Computed values

Al₂Co₃Nb [P4/mmm] was studied in PBEsol+DMFT, where its electronic specific heat coefficient equals 9.114 mJ/(mol K²).
Within PBEsol+DMFT, RhTa [P2₁/m] is found to have an electronic specific heat coefficient of 3.132 mJ/(mol K²).